First-principles data

- Ni2 Pb1 Sc2 (0 1 0) (Cmmm, No. 65), spin polarisation off: r2SCAN surface energy σ 1.18 J/m2
- VCr2C2 (Cmcm), (001) surface, no spin: r2SCAN+rVV10 surface energy σ 2.92 J/m2
- Nb1 O4 Ru1 (1 1 0) (I4₁md, No. 109), thickness t = 9.6 Å: SevenNet-l3i5 (machine-learned potential) surface energy σ 1.05 J/m2
- yttrium orthoscandate (YScO₃) (P6₃/mmc, No. 194), (101̄2) surface, terminated by a half-occupied layer of O over ScO: r2SCAN surface energy σ 1.45 J/m2
- As2 Ir1 Ni1 Se2 (0 1 2) (P2₁, No. 4), spin polarisation off: r2SCAN surface energy σ 1.05 J/m2
- Al2 La1 O6 Y1 (0 1 0) (Pmc2₁, No. 26): r2SCAN surface energy σ 1.57 J/m2
- Cl1 Ho3 O4 (0 0 1) (Cmcm, No. 63): r2SCAN+rVV10 (remark: may be polar) surface energy σ 1.47 J/m2
- Co2 Nb1 Zr1 (1 0 0) (P2₁/m, No. 11), terminated by ZrNb over 2 Co: r2SCAN surface energy σ 1.82 J/m2